Computed values

Ti6Mn3TlIn2 (Cmmm) by HSE06 hybrid DFT → volume of the conventional unit cell (Z = 2) 381.1 Å³
In2GaAsSb2 (P3m1) by PET-OMat-S (machine-learned potential) → unit cell volume (Z = 1) 192.5 Å³